Compound, Symmetry, Case, Functional, Remark, Result
Li₂Al₄NbVN₈, "P2₁, No. 4", -, a switching path (energies and Berry phases in r2SCAN), -, intrinsic coercive field 28.1 MV/cm
Fm-3m BaF2(111) on Pbca HfO2(010), -, -, r2SCAN+rVV10, -, work of separation per unit area 1.48 J m-2; minimum distance across the interface d_min 2.05 Å; interface dipole -1.39 eV
AuInSe₂, "I-42d, No. 122", -, DFT (r2SCAN), -, calculated band gap Eg 0.00 eV
CsTiF₄, "P4/nmm, No. 129", at a temperature of 300 K, r2SCAN+U, -, percentage ratio of third-order to harmonic forces under classical thermal sampling 23; four-phonon percentage of the total scattering rate of heat-carrying phonons 19; 100 × κC/(κP + κC) 34
minrecordite (CaZn(CO₃)₂), -, zinc self-interstitial (Znᵢ), r2SCAN with HSE06 band edges, further charges may be stable, "spectral width of the emission at T = 300 K (h⁺ capture, initial q = +1) 0.86 eV"
OsAu5, Cmmm, -, DFT (PBEsol), -, enthalpy of formation 0.43 eV per atom
GeC, "R3m, No. 160", at the lattice parameters of SiC, hybrid DFT (HSE06), -, calculated band gap Eg 2.96 eV
UNI, P4/nmm, -, r2SCAN+rVV10, -, N_6d(EF) of U in states/(eV·U atom) 0.076; N_5f(EF) of U in states/(eV·U atom) 1.33; N_2p(EF) of N in states/(eV·N atom) 0.007; N_5p(EF) of I in states/(eV·I atom) 0.027